Computed values

| Crystal | Space group | Method | Result |
|---|---|---|---|
| Ag3Zn4 | P63/m | DFT (r2SCAN) | Ag-4d N(EF) per eV per Ag atom 0.042; Zn-3d N(EF) per eV per Zn atom 0.005 |
| NiFe₃ | I4/mmm, tetragonal | DFT (r2SCAN) | Fe-3d N(EF) per eV per Fe atom 0.63; Ni-3d N(EF) per eV per Ni atom 0.60 |
| WPd6Pt | Amm2 | DFT (r2SCAN) | W-5d N(EF) per eV per W atom 1.50; Pd-4d N(EF) per eV per Pd atom 0.44; Pt-5d N(EF) per eV per Pt atom 0.39 |
| Al₄Pt₄Sr₃ | I4̄3m, cubic | DFT (r2SCAN) | Sr-4d N(EF) per eV per Sr atom 0.28; Pt-5d N(EF) per eV per Pt atom 0.21; Al-3p N(EF) per eV per Al atom 0.60 |
| Pd₆TaTe | P4/mmm, tetragonal | DFT (r2SCAN) | Ta-5d N(EF) per eV per Ta atom 0.55; Pd-4d N(EF) per eV per Pd atom 0.28; Te-5s N(EF) per eV per Te atom 0.052; Te-5p N(EF) per eV per Te atom 0.81 |
| ScLaS₂ | R3m, rhombohedral | DFT (r2SCAN) | La-5d N(EF) per eV per La atom 0.42; La-4f N(EF) per eV per La atom 0.10; Sc-3d N(EF) per eV per Sc atom 0.46; S-3p N(EF) per eV per S atom 0.025 |
| Mn3Ni12Cu | P4/mmm | DFT (r2SCAN) | Mn-3d N(EF) per eV per Mn atom 0.23; Ni-3d N(EF) per eV per Ni atom 0.61; Cu-3d N(EF) per eV per Cu atom 0.34 |
| Ru₂Si | C2/m, monoclinic | DFT (r2SCAN) | Ru-4d N(EF) per eV per Ru atom 0.84; Si-3p N(EF) per eV per Si atom 0.077 |
| Al₄Cu₉Sr | I4/mcm, tetragonal | DFT (r2SCAN) | Sr-4d N(EF) per eV per Sr atom 0.61; Cu-3d N(EF) per eV per Cu atom 0.12; Al-3p N(EF) per eV per Al atom 0.67 |
| CaRuRhGe2 | I-4m2 | DFT (r2SCAN) | Ca-3d N(EF) per eV per Ca atom 0.36; Ru-4d N(EF) per eV per Ru atom 0.80; Rh-4d N(EF) per eV per Rh atom 0.33; Ge-4s N(EF) per eV per Ge atom 0.066; Ge-4p N(EF) per eV per Ge atom 0.25 |
| InAuPtPd | F4̄3m, cubic | DFT (r2SCAN) | Pd-4d N(EF) per eV per Pd atom 0.29; Pt-5d N(EF) per eV per Pt atom 0.33; Au-5d N(EF) per eV per Au atom 0.10; In-5s N(EF) per eV per In atom 0.068; In-5p N(EF) per eV per In atom 0.40 |
| Sr₂Na | I4/mmm, tetragonal | DFT (r2SCAN) | Sr-4d N(EF) per eV per Sr atom 0.83 |
| Au₆Sc₂Y | C2/m, monoclinic | DFT (r2SCAN) | Y-4d N(EF) per eV per Y atom 0.50; Sc-3d N(EF) per eV per Sc atom 0.78; Au-5d N(EF) per eV per Au atom 0.053 |
| Sn₂NiY₈ | C2/m, monoclinic | DFT (r2SCAN) | Y-4d N(EF) per eV per Y atom 0.87; Ni-3d N(EF) per eV per Ni atom 0.44; Sn-5s N(EF) per eV per Sn atom 0.010; Sn-5p N(EF) per eV per Sn atom 0.15 |
| Au2InBi | R-3m | DFT (r2SCAN) | Au-5d N(EF) per eV per Au atom 0.091; In-5s N(EF) per eV per In atom 0.11; In-5p N(EF) per eV per In atom 0.43; Bi-6s N(EF) per eV per Bi atom 0.026; Bi-6p N(EF) per eV per Bi atom 0.75 |
| InPdYb | P6̄2m, hexagonal | DFT (r2SCAN) | Yb-5d N(EF) per eV per Yb atom 0.52; Yb-4f N(EF) per eV per Yb atom 1.17; Pd-4d N(EF) per eV per Pd atom 0.22; In-5s N(EF) per eV per In atom 0.042; In-5p N(EF) per eV per In atom 0.72 |
| CoMgLa₂Te | P4/mmm, tetragonal | r²SCAN+rVV10 | La-5d N(EF) per eV per La atom 0.62; La-4f N(EF) per eV per La atom 0.099; Co-3d N(EF) per eV per Co atom 0.24; Te-5s N(EF) per eV per Te atom 0.011; Te-5p N(EF) per eV per Te atom 0.053 |
| CdPt₅P | P4/mmm, tetragonal | DFT (r2SCAN) | Pt-5d N(EF) per eV per Pt atom 0.43; Cd-4d N(EF) per eV per Cd atom 0.010; P-3p N(EF) per eV per P atom 0.16 |
| dicalcium ruthenate | Cmce, orthorhombic | DFT (r2SCAN) | Ca-3d N(EF) per eV per Ca atom 0.020; Ru-4d N(EF) per eV per Ru atom 0.85; O-2p N(EF) per eV per O atom 0.084 |
| CrSc₂B₆ | Pbam, orthorhombic | DFT (r2SCAN) | Sc-3d N(EF) per eV per Sc atom 0.32; Cr-3d N(EF) per eV per Cr atom 0.66; B-2p N(EF) per eV per B atom 0.065 |
| ordered PdSn₀.₇₅Si₀.₂₅ | Pm, monoclinic | DFT (r2SCAN) | Pd-4d N(EF) per eV per Pd atom 0.14; Sn-5s N(EF) per eV per Sn atom 0.073; Sn-5p N(EF) per eV per Sn atom 0.27; Si-3p N(EF) per eV per Si atom 0.27 |
| La6AuSi2 | Immm | DFT (r2SCAN) | La-5d N(EF) per eV per La atom 1.01; La-4f N(EF) per eV per La atom 0.090; Au-5d N(EF) per eV per Au atom 0.16; Si-3p N(EF) per eV per Si atom 0.20 |
| PdFeTa₂ | P4/mmm, tetragonal | DFT (r2SCAN) | Ta-5d N(EF) per eV per Ta atom 0.64; Fe-3d N(EF) per eV per Fe atom 0.57; Pd-4d N(EF) per eV per Pd atom 0.19 |
| FeW₄Ta₅ | P4/mmm, tetragonal | DFT (r2SCAN) | Ta-5d N(EF) per eV per Ta atom 0.40; W-5d N(EF) per eV per W atom 0.57; Fe-3d N(EF) per eV per Fe atom 0.48 |
| Cu5Au2Ga | I4/mmm | DFT (r2SCAN) | Cu-3d N(EF) per eV per Cu atom 0.11; Au-5d N(EF) per eV per Au atom 0.088; Ga-4s N(EF) per eV per Ga atom 0.10; Ga-4p N(EF) per eV per Ga atom 0.47 |
| ZrTaMn2 | P4/mmm | DFT (r2SCAN) | Zr-4d N(EF) per eV per Zr atom 0.23; Ta-5d N(EF) per eV per Ta atom 0.18; Mn-3d N(EF) per eV per Mn atom 0.71 |
| Sn₃HgSbAs | P2₁/m, monoclinic | r²SCAN+rVV10 | Hg-5d N(EF) per eV per Hg atom 0.018; Sn-5s N(EF) per eV per Sn atom 0.065; Sn-5p N(EF) per eV per Sn atom 0.43; Sb-5s N(EF) per eV per Sb atom 0.058; Sb-5p N(EF) per eV per Sb atom 0.38; As-4s N(EF) per eV per As atom 0.065 |
| CuBaGe | P2₁3, cubic | DFT (r2SCAN) | Ba-5d N(EF) per eV per Ba atom 0.39; Cu-3d N(EF) per eV per Cu atom 0.13; Ge-4s N(EF) per eV per Ge atom 0.014; Ge-4p N(EF) per eV per Ge atom 0.59 |
| TcCePH | P4/nmm, tetragonal | DFT (r2SCAN) | Ce-5d N(EF) per eV per Ce atom 0.36; Ce-4f N(EF) per eV per Ce atom 1.44; Tc-4d N(EF) per eV per Tc atom 0.76; P-3p N(EF) per eV per P atom 0.095; H-1s N(EF) per eV per H atom 0.014 |
| GaCu₂La | P6₃/mmc, hexagonal | DFT (r2SCAN) | La-5d N(EF) per eV per La atom 1.46; La-4f N(EF) per eV per La atom 0.11; Cu-3d N(EF) per eV per Cu atom 0.15; Ga-4s N(EF) per eV per Ga atom 0.026; Ga-4p N(EF) per eV per Ga atom 0.77 |
| Y₃SiS₂ | Immm, orthorhombic | DFT (r2SCAN) | Y-4d N(EF) per eV per Y atom 0.41; Si-3p N(EF) per eV per Si atom 0.14; S-3p N(EF) per eV per S atom 0.054 |
| Sc3Ru2Cu | Cmmm | DFT (r2SCAN) | Sc-3d N(EF) per eV per Sc atom 0.38; Ru-4d N(EF) per eV per Ru atom 0.24; Cu-3d N(EF) per eV per Cu atom 0.11 |